{"formula": "orthorhombic Sr7GeN6", "sg": "Pbcn", "case": "germanium antisite on the nitrogen site (Ge_N), on the 8d position, fractional coordinates 0.04, 0.4, 0.36", "xc": "r²SCAN with HSE06 band edges", "remark": "further charges may be stable", "emission bandwidth at room temperature for hole capture by a center of charge -1 [eV]": 0.36}
{"formula": "ilmenite-type ZnTiO3", "sg": "R-3", "case": "interstitial Zn", "xc": "r²SCAN with HSE06 band edges", "remark": "further charges may be stable", "emission bandwidth at room temperature for hole capture by a center of charge 0 [eV]": 0.43}
{"formula": "orthorhombic BaGeOF4", "sg": "Pbcm", "case": "fluorine vacancy (V_F), on the 8e position, fractional coordinates 0.32, 0.58, 0.52", "xc": "r²SCAN with HSE06 band edges", "remark": "further charges may be stable", "emission bandwidth at room temperature for hole capture by a center of charge -1 [eV]": 0.87}
{"formula": "rhombohedral MgZnTeSe", "sg": "R3m", "case": "chromium substitutional on magnesium (Cr_Mg)", "xc": "r²SCAN+rVV10 with HSE06 band edges", "emission bandwidth at room temperature for hole capture by a center of charge -1 [eV]": 0.25}
{"formula": "monoclinic Mg3Al14O24", "sg": "Cm", "case": "nickel substitutional on magnesium (Ni_Mg), Wyckoff position 2a (0.17, 0, 0.42)", "xc": "r²SCAN with HSE06 band edges", "remark": "further charges may be stable", "FWHM at room temperature of the luminescence from electron capture by a centre of charge +1 [eV]": 0.75}
{"formula": "Al7BN8", "sg": "Cm", "case": "interstitial Mg", "xc": "r²SCAN with HSE06 band edges", "emission bandwidth at room temperature for hole capture by a center of charge +1 [eV]": 0.76}
{"formula": "orthorhombic La4Bi2S9", "sg": "Pnma", "case": "bismuth antisite on the sulfur site (Bi_S), Wyckoff site 4c, atomic coordinates 0.44, 0.25, 0.21", "xc": "r²SCAN+rVV10 with HSE06 band edges", "remark": "further charges may be stable", "emission bandwidth at room temperature for hole capture by a center of charge -1 [eV]": 0.34}
{"formula": "ferroelectric orthorhombic ZrO2", "case": "carbon substitutional on oxygen (C_O), Wyckoff position 4a (0.13, 0.43, 0.36)", "xc": "r²SCAN with HSE06 band edges", "remark": "further charges may be stable", "FWHM at room temperature of the luminescence from electron capture by a centre of charge +3 [eV]": 0.70}
{"formula": "monoclinic Fr2ZrW3O12", "sg": "C2", "case": "oxygen self-interstitial (O_i)", "xc": "r²SCAN with HSE06 band edges", "FWHM at room temperature of the luminescence from electron capture by a centre of charge +1 [eV]": 0.79}
{"formula": "rhombohedral Ca2LaNbO6", "sg": "R3", "case": "titanium substitutional on niobium (Ti_Nb)", "xc": "r²SCAN with HSE06 band edges", "FWHM at room temperature of the luminescence from electron capture by a centre of charge 0 [eV]": 0.71}
{"formula": "triclinic Hf2ON2", "sg": "P1", "case": "silicon substitutional on nitrogen (Si_N), Wyckoff position 1a (0.98, 0.2, 0.92)", "xc": "r²SCAN with HSE06 band edges", "remark": "further charges may be stable", "emission bandwidth at room temperature for hole capture by a center of charge -1 [eV]": 0.53}
{"formula": "YBiO3", "sg": "Pnma", "case": "Bi on Y's site", "xc": "r²SCAN with HSE06 band edges", "remark": "further charges may be stable", "FWHM at room temperature of the luminescence from electron capture by a centre of charge +2 [eV]": 0.68}
{"formula": "triclinic RbSbS2", "sg": "P-1", "case": "sulfur antisite on the antimony site (S_Sb), crystallographic site 2i, (x, y, z) = (0.31, 0.42, 0.85)", "xc": "r²SCAN+rVV10 with HSE06 band edges", "FWHM at room temperature of the luminescence from electron capture by a centre of charge 0 [eV]": 0.38}
{"formula": "6H-SiC", "sg": "P63mc", "case": "boron substitutional on silicon (B_Si), 2b site (1/3, 2/3, 0.17)", "xc": "DD-RSH-CAM", "remark": "further charges may be stable", "FWHM at room temperature of the luminescence from electron capture by a centre of charge 0 [eV]": 0.70}
{"formula": "monoclinic Sr2Zr3O8", "sg": "C2/m", "case": "lithium substitutional on strontium (Li_Sr)", "xc": "r²SCAN with HSE06 band edges", "remark": "further charges may be stable", "FWHM at room temperature of the luminescence from electron capture by a centre of charge 0 [eV]": 0.73}
{"formula": "tetragonal AgMg2GaTe4", "sg": "I-42m", "case": "silicon substitutional on gallium (Si_Ga)", "xc": "r²SCAN+rVV10 with HSE06 band edges", "emission bandwidth at room temperature for hole capture by a center of charge 0 [eV]": 0.30}